- PdHgKF6 (C2): r2SCAN fluorine 2p occupation number per atom 5.6, occupied F 2p band center relative to the valence band maximum -3.69 eV